formula, space group, system, method, remark, result
trigonal CCr₂, P-3m1, -, r²SCAN, -, mass per unit volume 6.35 g cm⁻³; formation energy ΔEcp relative to the most competing phases 82 meV/atom; cohesive energy (E_coh) 4.78 eV per atom; electronic density of states at the Fermi level N(EF) 0.71 per eV per atom
orthorhombic Mg₂NiO₄, Imma, -, r2SCAN+U, -, C11 314 GPa; C12 66.4 GPa; C13 123 GPa; C22 255 GPa; C23 138 GPa; C33 224 GPa
CdZnO (25% Cd)–ZnO heterointerface on a (0001) Cd₀.₁₈₇₅Zn₀.₈₁₂₅O substrate, -, -, HSE06 with spin–orbit coupling, this method failed a lab check: barrier for holes, ΔEv (Cd₀.₂₅Zn₀.₇₅O relative to ZnO) 0.106 eV
triclinic Ga₅InSb₆, P1, "cadmium substitutional on indium, 1 in every 4 substituted", r²SCAN, doubtful, substitution energy 0.5 eV
monoclinic O₁₀P₂PuRa₂, C2/m, -, r²SCAN, -, V/N 16 Å³ per atom
CsErCdTe3, Cmcm, Mg on Er's site, r2SCAN+rVV10 with HSE06 band edges, further charges may be stable, zero-phonon line energy E_ZPL for capture of an electron by the defect with charge 0 1.83 eV; Franck–Condon shift for electron capture at charge 0 0.79 eV; average vibrational quantum for electron capture by a centre of charge 0 14 meV; lower limit of the Huang-Rhys parameter for electron capture at q = 0 58.6; classical barrier for nonradiative electron capture in the 0 charge state 0.34 eV; luminescence peak if a centre of charge 0 captures an electron radiatively 1.04 eV
cubic PtSbTm, F-43m, "carbon substitutional on antimony, under the most favorable growth conditions for the defect", r2SCAN with HSE06 band edges, -, formation energy for EF in the middle of the band gap 4.72 eV
delafossite AgAlO₂, R-3m, -1.6% equibiaxial strain in (0001), HSE06+BSE, -, binding energy of the lowest Q = 0 exciton 0.380 eV; photon energy of the first optically allowed exciton resonance 3.929 eV; refractive index at 589 nm including excitonic effects 2.486
tetragonal AlFO₃Sr₂, P4/nmm, 300 K, r²SCAN, -, frequency at 50% cumulative lattice thermal conductivity 85 cm^-1; frequency at 90% cumulative lattice thermal conductivity 453 cm^-1
rhombohedral Cd₂MgO₆W, R3, P = 7.5 GPa, r²SCAN, -, ΔV/V0 -4.653 %
orthorhombic Al₅AuSc₆, Cmmm, -, r²SCAN, -, rigidity modulus 32.9 GPa; elastic modulus 87.6 GPa; Poisson coefficient 0.33; mass per unit volume 4.30 g cm⁻³; modulus of hydrostatic compression 85.7 GPa; A^U 16
cubic GdNbO₆Ra₂, Fm-3m, -, r2SCAN with spin–orbit coupling, -, Gd orbital moment for magnetization along the a axis 0.012 μB